Calculated properties

According to DFT (LDA), BaSr$_3$Zn$_2$As$_2$Sb$_2$ (Pm) has a volume of 30 Å³ per atom.
At the DFT-PBEsol level, Ag$_3$VSe$_4$ (P$\bar{4}$3m) shows a volume of 28 Å³ per atom.
At the DFT-PBEsol level, NiGaSi$_2$O$_6$ (R3) (R3 ordering, 50% unlike pairs) (remark: doubtful) shows a volume of 10 Å³ per atom.
According to DFT-PBEsol, LuAuPd$_4$ (F$\bar{4}$3m) has a volume of 17 Å³ per atom.
At the DFT (r2SCAN) level, SrNi$_4$In$_2$ (I4/mcm) shows a volume of 17 Å³ per atom.
At the DFT (r2SCAN) level, Sr$_4$PdAg$_2$ (C2/m) shows a volume of 35 Å³ per atom.
At the DFT (r2SCAN) level, RuNb$_4$S$_8$ (P6$_3$/mmc) shows a volume of 18 Å³ per atom.
At the DFT (r2SCAN) level, Fr3Na2F5 (I4/mmm) shows a volume of 22 Å³ per atom.